DFT results

At the SevenNet-0 (machine-learned potential) level, AlZnIr2 (space group P4/mmm) shows a unit cell volume (Z = 1) of 56.56 Å³ and a volume per atom of 14.14 Å³.
According to DFT-PBEsol, CuAgAuPd (space group P4mm) has a volume of the unit cell (4 atoms) of 59.37 Å³.
According to DFT-r2SCAN, sodium hexafluoroaluminate (space group P2_1/c) has a unit cell volume of 229.0 Å³, a number of atoms in the cell of 20 and a volume per atom of 11.45 Å³.
According to DFT-r2SCAN, CsCl-type TlMg has a unit cell volume of 47.88 Å³ and a number of atoms in the cell of 2.